- GaSc2Au (Fm-3m): r²SCAN formation energy -0.77 eV/atom
- orthorhombic Bi2GeO5 (Cmc21), evaluated at temperature T = 300 K: r²SCAN frequency at which the normalised accumulated lattice thermal conductivity reaches 50% 42 cm^-1, frequency at which the normalised accumulated lattice thermal conductivity reaches 90% 403 cm^-1
- tetragonal Pt12Ga3Sn (P4/mmm): r²SCAN free-carrier plasma energy without interband screening 2.84 eV, smallest principal Drude plasma energy ħω_p 2.49 eV, lowest plasmon energy 21.36 eV, solar absorptance of an opaque sample 40 %, visible transmittance T_vis at a film thickness of 10 nm 10 %, spectral width of the indefinite-permittivity range 0.00 eV
- hexagonal Zr3Mn3Ge2Si (10-10) surface (P-62m), 5.7 Å thick film: PBEsol+DMFT largest lasting magnetic moment of any d shell in the paramagnetic regime 3.016 Bohr magnetons, largest instantaneous d-shell moment m_inst 3.304 Bohr magnetons
- Au8Cu4Bi (C2/m), Cd substituting for Au (14-fold site), 1 in 16: OFR2 DOS near E_F (about ±0.4 eV) 0.361 states/eV per atom
- marsturite (NaCaMn3Si5O14(OH)): r²SCAN+U m_e* (DOS) 0.45 m_0, effective density of states for electrons at T = 300 K 7.6e+18 cm⁻³, energy offset of the next same-spin conduction band 1.06 eV, m*_DOS,h 21 m_0, hole effective density of states (Nv) at 300 K 2.4e+21 cm⁻³, energy separation to the next valence band of the same spin 0.00 eV
- Pt2Se3S (P-3m1): r²SCAN+rVV10 one-dimensional rms displacement of Pt atoms at 298 K 0.083 Å, one-dimensional rms displacement of Se atoms at 298 K 0.091 Å, one-dimensional rms displacement of S atoms at 298 K 0.092 Å
- ScIrGa2 (Cmcm), at 4.5 GPa: PBEsol lowest Γ-point phonon frequency excluding acoustic modes (imaginary reported as negative) 60.40 cm^-1
- AgBiMo2O8 (I-4): r²SCAN E_hull 0.0 meV/atom, cohesive energy per atom 5.03 eV/atom, mass density 6.59 g/cc, SOC-corrected formation energy -1.717 eV/atom
- mullite-type PbAlO(BO3): revPBE+D3 calculated energy gap 2.87 eV
- orthorhombic HfZrCuSi4 (110) surface (Cmcm), top layer Hf, then Si: r²SCAN WF 3.90 eV
- hexagonal Mg15Ga (P-6m2): r²SCAN elongation of the Wulff shape 1, flatness of the minimum-surface-energy crystal shape 1.09, surface area fraction of the dominant form on the equilibrium crystal shape 50 %, ⟨γ⟩_Wulff 0.68 J/m^2, E_f of a 5 nm nanoparticle 0.107 eV/atom, ECS sphericity 0.93
- orthorhombic ScZr5Al2 (Pbam): r²SCAN resistivity × MFP, worst axis 23.0 ×10⁻¹⁶ Ω m²
- rhombohedral K3Y3TeS8 (R-3m): r²SCAN+SOC E_g (r2SCAN+SOC) 2.05 eV
- orthorhombic Mg3Sn2O7 (Cmc21): HSE06 HSE06 Fermi surface complexity factor for electrons 1, smallest principal electron effective mass (HSE06) 0.32 m_0, HSE06 electron effective mass along the heaviest direction 0.34 m_0, minimum same-k energy spacing from the lowest conduction band to the next near the conduction band minimum in HSE06 2.19 eV, assured electron complexity factor (HSE06) 1, assured conduction-band density of states effective mass at the HSE06 level 0.32 m_0
- orthorhombic Ni2GaGe2 (Pmmn): r²SCAN NN Ni–Ge separation 2.45 Å, NN Ni–Ga separation 2.47 Å